Computed values

Q: What does r2SCAN give for orthorhombic GeRh2Sc (No. 63)?
A: The mean Sc Bader volume is 10.1 Å^3, the mean Rh Bader volume is 18.9 Å^3 and the mean Ge Bader volume is 14.2 Å^3.

Q: What does r2SCAN give for tetragonal Co2PdV2 (No. 127)?
A: The mean V Bader volume is 9.5 Å^3, the mean Co Bader volume is 12.8 Å^3 and the mean Pd Bader volume is 16.7 Å^3.

Q: What does r2SCAN give for tetragonal Ba2Ga4PtZn3 (No. 115)?
A: The mean Ba Bader volume is 25.8 Å^3, the mean Pt Bader volume is 25.8 Å^3, the mean Zn Bader volume is 19.3 Å^3 and the mean Ga Bader volume is 20.7 Å^3.

Task: estimate the r2SCAN result for Rh2SnBi (P-6m2).
Answer: mean Rh Bader volume 19.1 Å^3, mean Sn Bader volume 19.4 Å^3 and mean Bi Bader volume 22.3 Å^3

Q: What does r2SCAN give for tetragonal Au4Ba2GaSi3 (No. 115)?
A: The mean Ba Bader volume is 24.1 Å^3, the mean Au Bader volume is 24.8 Å^3, the mean Ga Bader volume is 16.3 Å^3 and the mean Si Bader volume is 17.4 Å^3.

Task: estimate the r2SCAN result for tetragonal Al2Rh3Zn (No. 123).
Answer: mean Rh Bader volume 19.6 Å^3, mean Zn Bader volume 10.6 Å^3 and mean Al Bader volume 4.9 Å^3

Q: What does r²SCAN+U give for orthorhombic CaMg14O16Ti (No. 47)?
A: The mean Ca Bader volume is 9.6 Å^3, the mean Mg Bader volume is 4.6 Å^3, the mean Ti Bader volume is 9.5 Å^3 and the mean O Bader volume is 14.3 Å^3.

Task: estimate the r²SCAN+rVV10 result for triclinic C8H6BCl2N (No. 2).
Answer: mean C Bader volume 11.0 Å^3, mean H Bader volume 6.5 Å^3, mean B Bader volume 2.9 Å^3, mean N Bader volume 11.9 Å^3 and mean Cl Bader volume 30.7 Å^3